[r²SCAN+rVV10] ScGeSe3 (space group Cmc2_1), biaxially strained by -0.5% in the (010) plane: softest optical mode frequency at q = 0 (negative if unstable) = 19.73 cm-1
[r2SCAN] Rh5TaTi2 (space group Pbam): Fermi-level DOS including spin-orbit effects = 0.33 per eV per atom, cohesive energy with SOC = 6.13 eV atom⁻¹
[r2SCAN] Zn2GeSe4 (space group I-4): Raman shift Δν̃ of the most intense peak = 205 cm-1, percentage of the total Raman spectral area in the strongest line = 41, Raman scattering efficiency S of the strongest mode = 4500 ×10⁻⁹ per cm per sr, differential Raman cross section per unit volume summed over all lines = 11000 ×10⁻⁹ per cm per sr, average electronic contribution to the dielectric constant = 7.18
[r2SCAN] IrAlBiO6 (space group P-31c): log-log slope of magnetic moment versus volume = 1.10, bulk modulus = 132 GPa